formula & symmetry & functional & result \\
\hline
CrNi₅Ir₂ & Pbam & r2SCAN meta-GGA & minimum Ni–Ir interatomic distance 2.52 Å; minimum Cr–Ni interatomic distance 2.56 Å \\
Ca₃GaN₃ & P2₁/c & r2SCAN meta-GGA & minimum Ga–N interatomic distance 1.94 Å; minimum Ca–N interatomic distance 2.28 Å \\
BaSrCu₂Ge₂ & P3̄m1 & r2SCAN meta-GGA & minimum Cu–Ge interatomic distance 2.44 Å; minimum Sr–Cu interatomic distance 3.34 Å; minimum Ba–Ge interatomic distance 3.48 Å \\
Sc₃RhIn₂AlGe₂ & Amm2 & r2SCAN meta-GGA & minimum Rh–Al interatomic distance 2.52 Å; minimum Al–Ge interatomic distance 2.60 Å; minimum In–Ge interatomic distance 2.69 Å; minimum Sc–Rh interatomic distance 2.74 Å; minimum Sc–Ge interatomic distance 2.89 Å \\
FeBON & Pmc21 & r2SCAN meta-GGA & minimum B–O interatomic distance 1.49 Å; minimum B–N interatomic distance 1.56 Å; minimum Fe–N interatomic distance 1.99 Å \\
Hg2O(NO3) & P21/c & r2SCAN+rVV10 & minimum N–O interatomic distance 1.24 Å; minimum Hg–O interatomic distance 2.05 Å \\
TiCuGa₂ & P4/mmm & r2SCAN meta-GGA & minimum Cu–Ga interatomic distance 2.71 Å; minimum Ti–Ga interatomic distance 2.71 Å \\
SrLa₄Pt₄ & I4/m & r2SCAN meta-GGA & minimum La–Pt interatomic distance 2.92 Å; minimum Sr–Pt interatomic distance 3.16 Å \\